{"compound": "orthorhombic Bi₂GeS₄", "space_group": "Pnma", "method": "r2SCAN+rVV10", "formation energy relative to the convex hull [meV atom⁻¹]": 60, "atomisation energy per atom [eV/atom]": 3.42, "ρ_calc [g cm⁻³]": 5.98, "energy of formation including the spin-orbit interaction [eV/atom]": -0.259}
{"compound": "monoclinic K₂PbZn₂Se₄", "space_group": "C2/m", "method": "r2SCAN+rVV10", "formation energy relative to the convex hull [meV atom⁻¹]": 23, "atomisation energy per atom [eV/atom]": 3.12, "ρ_calc [g cm⁻³]": 4.96, "energy of formation including the spin-orbit interaction [eV/atom]": -0.967}
{"compound": "orthorhombic Na₂InPuF₈", "space_group": "Pmmm", "method": "DFT (r2SCAN)", "formation energy relative to the convex hull [meV atom⁻¹]": 35, "atomisation energy per atom [eV/atom]": 4.55, "ρ_calc [g cm⁻³]": 5.84, "energy of formation including the spin-orbit interaction [eV/atom]": -3.304}
{"compound": "hexagonal BaGa₂O₄ (barium gallate)", "space_group": "P6₃", "method": "DFT (r2SCAN)", "formation energy relative to the convex hull [meV atom⁻¹]": 6, "atomisation energy per atom [eV/atom]": 5.17, "ρ_calc [g cm⁻³]": 5.15}